Crystal & Symmetry & Case & Method & Remark & Result \\
\hline
Bi$_{4}$VTe$_{7}$ & P$\bar{3}$m1 & at 300 K & r2SCAN+rVV10 & - & 50% thermal conductivity accumulation frequency 27 cm-1; 90% thermal conductivity accumulation frequency 80 cm-1 \\
Rb2NaAl6F21 & C2 & O on F's site, site 4c at 0.03 0.65 0.29, in the growth that favours it most & r2SCAN with HSE06 band edges & By its imaginary polar vibration the perfect crystal would distort at 0 K, and these numbers are for the undistorted form & E$_{form}$ at the VBM (q = 0) 1.75 eV; E$_{form}$ at the VBM (q = -1) 6.08 eV \\
RhCu$_{5}$Zn$_{2}$ & Pbam & - & DFT-r2SCAN & - & absorption cross section per particle volume (C$_{abs}$/V) for a small sphere immersed in water, 400 to 700 nm 18 μm²/μm³; absorption cross section per particle volume (C$_{abs}$/V) for a small sphere immersed in water, 700 to 1350 nm 4.3 μm²/μm³ \\
CuGaCr4S8 & F-43m & - & DFT-r2SCAN & - & net spin moment 0.00 μB/atom \\